Q: What does r²SCAN+rVV10 give for Ba6As2PTe (P21/c)?
A: The nearest-neighbour bond length d(Ba–P) is 3.07 Å, the nearest-neighbour bond length d(Ba–As) is 3.32 Å and the nearest-neighbour bond length d(Ba–Te) is 3.33 Å.

Q: What does r²SCAN+rVV10 give for the cubic TaIr₃(111)/hexagonal BaNiO₃(10-10) interface?
A: The minimum atom–atom distance between film and substrate is 1.79 Å and the dipole potential step across the interface is 2.51 eV.

Q: What does r2SCAN give for Mn₄Fe₂Ga₃ (I4/mmm, No. 139)?
A: The maximum local magnetic moment is 3.61 μB, the magnetisation μ_0M is 0.44 T, the magnitude of the spin polarization at the Fermi level is 11 % and the lowest energy among non-FM spin configurations, referenced to FM is -6.9 meV per magnetic atom.

Task: estimate the r2SCAN result for Y3CuAl3Ge2 (P-62m).
Answer: intrinsic resistivity at 300 K 38.6 uOhm cm

Task: estimate the r²SCAN+rVV10 result for FeZr6Cl15 (Im-3m).
Answer: magnetic moment per atom 0.05 μB per atom

Task: estimate the HSE06 result for RaFeRuO6 (P312).
Answer: max abs(m) in Fe atomic spheres 2.67 μB, max abs(m) in Ru atomic spheres 1.58 μB and max abs(m) in O atomic spheres 0.11 μB

Q: What does r²SCAN with spin–orbit coupling give for electron carriers in SrCa₅S₆ (C2/m, No. 12)?
A: The thermopower at 900 K for a doping level of 1e+18 cm⁻³ is -643 μV/K, the thermopower at 900 K for a doping level of 1e+19 cm⁻³ is -445 μV/K, the thermopower at 900 K for a doping level of 1e+20 cm⁻³ is -251 μV/K and the thermopower at 900 K for a doping level of 1e+21 cm⁻³ is -87 μV/K.

Task: estimate the r2SCAN result for GdHS (P6₃/mmc, No. 194).
Answer: hole effective mass in the ab plane 0.25 m_0 and c-axis hole effective mass 4.1 m_0